Simulation summary

When In<sub>2</sub>Se [R-3m, No. 166] is calculated with PET-MAD-S 1.6 (machine-learned potential), the volume of the unit cell (hexagonal axes, Z = 6) is 502.4 Å³.
We ran r2SCAN+rVV10 on CdB<sub>4</sub>N<sub>4</sub> [P-6m2, No. 187] and found that its unit cell volume (27 atoms) is 295.6 Å³.
We ran HSE06 hybrid DFT on TiTaMo4 [Cmmm] and found that its unit cell volume is 190.0 Å³ and its number of atoms in the cell is 12.
When YTi<sub>4</sub>N<sub>5</sub> [C2/m, No. 12] is calculated with r2SCAN meta-GGA, the conventional cell volume is 417.6 Å³ and the number of atoms in the cell is 40.
We ran HSEsol on Ca<sub>2</sub>Cu<sub>2</sub>AsSb [Amm2, No. 38] and found that its cell volume V is 254.1 Å³, its number of atoms in the cell is 12 and its volume per atom is 21.17 Å³.
We ran DFT (PBEsol) on In3GaPSb3 [Cm] and found that its volume of the conventional unit cell (16 atoms) is 487.8 Å³.
We ran vdW-DF on NaCu3O2 [R-3m] and found that its volume of the unit cell (hexagonal axes) is 284.8 Å³ and its number of formula units Z is 3.
When alpha-MoO<sub>3</sub> is calculated with DFT-LDA, the cell volume (Z = 4) is 190.0 Å³.
We ran WC on Ga<sub>2</sub>InAs<sub>2</sub>Sb [P3m1, No. 156] and found that its unit cell volume is 324.6 Å³ and its number of formula units Z is 2.
When NaMnSe<sub>2</sub> [I-4m2, No. 119] is calculated with DFT-LDA, the unit cell volume (8 atoms) is 175.9 Å³.
We ran vdW-DF2 on CSe<sub>2</sub> [Pa-3, No. 205] and found that its volume of the conventional unit cell (Z = 4) is 244.3 Å³.
When Pt2InGa [P4/mmm] is calculated with optPBE-vdW, the conventional cell volume is 68.22 Å³ and the number of formula units Z is 1.
When C<sub>5</sub>H<sub>3</sub>ClN<sub>2</sub>O<sub>2</sub> [P1, No. 1] is calculated with r2SCAN+rVV10, the unit cell volume is 143.3 Å³, the number of atoms in the cell is 13 and the volume per atom is 11.02 Å³.
We ran rSCAN on PtPdGeSi [P4mm] and found that its unit cell volume (Z = 1) is 60.68 Å³.
When AgIn<sub>2</sub>NiBi<sub>2</sub> [F222, No. 22] is calculated with DFT (PBEsol), the conventional cell volume (24 atoms) is 527.6 Å³.
We ran PBE0 on Lu<sub>2</sub>Y<sub>2</sub>GaN<sub>5</sub> [R-3m, No. 166] and found that its unit cell volume (hexagonal axes, 30 atoms) is 391.3 Å³.
We ran PET-OMat-S (machine-learned potential) on BaSrZr<sub>2</sub>As<sub>4</sub>O<sub>16</sub> [C2/m, No. 12] and found that its conventional cell volume is 783.5 Å³ and its number of formula units Z is 2.
We ran DFT-LDA on TaNbP<sub>2</sub> [Imm2, No. 44] and found that its cell volume is 122.0 Å³ and its number of formula units Z is 2.
When rock-salt NaF [Fm-3m, No. 225] is calculated with optB88-vdW, the conventional cell volume (8 atoms) is 99.69 Å³.
We ran DFT-LDA on AlBN<sub>2</sub> [P-4m2, No. 115] and found that its cell volume V is 31.36 Å³, its number of formula units Z is 1 and its volume per atom is 7.839 Å³.
When CsSrBr<sub>3</sub> [Cm, No. 8] is calculated with rev-vdW-DF2 (remark: doubtful), the cell volume V is 422.2 Å³ and the number of atoms in the cell is 10.
When MgIrZn<sub>2</sub> [I4/mmm, No. 139] is calculated with optB86b-vdW, the unit cell volume (Z = 2) is 115.8 Å³.
We ran BLYP on Co<sub>2</sub>NiGaN [P4/mmm, No. 123] and found that its unit cell volume (5 atoms) is 56.24 Å³.
We ran SevenNet-0 (machine-learned potential) on BaSrZr<sub>2</sub>O<sub>6</sub> [I-42m, No. 121] and found that its volume of the conventional unit cell (20 atoms) is 297.6 Å³.
When BaY<sub>2</sub>TiO<sub>6</sub> [Pc, No. 7] is calculated with r2SCAN meta-GGA, the unit cell volume is 270.6 Å³, the number of formula units Z is 2 and the volume per atom is 13.53 Å³.
We ran r2SCAN+rVV10 on Ba<sub>4</sub>RhCu [P2/m, No. 10] and found that its unit cell volume (6 atoms) is 260.6 Å³.
When SbB<sub>4</sub>As<sub>5</sub> [R3m, No. 160] is calculated with SevenNet-l3i5 (machine-learned potential), the unit cell volume (hexagonal axes) is 484.1 Å³ and the number of formula units Z is 3.
When BaAgGe3 [I4mm] is calculated with PET-OMAD-S (machine-learned potential), the cell volume V is 223.7 Å³ and the number of atoms in the cell is 10.
When Mn<sub>3</sub>Ni<sub>2</sub> [P4/mmm, No. 123] is calculated with DFT (PBEsol) (remark: doubtful), the unit-cell volume is 115.8 Å³, the number of formula units Z is 2 and the volume per atom is 11.58 Å³.
We ran r2SCAN meta-GGA on Ag<sub>4</sub>Li<sub>3</sub>Zn [Im-3m, No. 229] and found that its cell volume (16 atoms) is 242.9 Å³ and its volume per atom is 15.18 Å³.
We ran r2SCANh on Y<sub>4</sub>Bi<sub>4</sub>Sn<sub>6</sub>RuWO<sub>28</sub> [P1, No. 1] and found that its volume of the conventional unit cell is 577.7 Å³ and its number of atoms in the cell is 44.
When CaHf<sub>2</sub>ZrN<sub>4</sub> [R-3m, No. 166] is calculated with r2SCAN meta-GGA, the conventional cell volume (hexagonal axes, Z = 6) is 594.2 Å³.